With HSE, we obtain for C9H14O5 (P21) a theoretical energy band gap of 6.16 eV.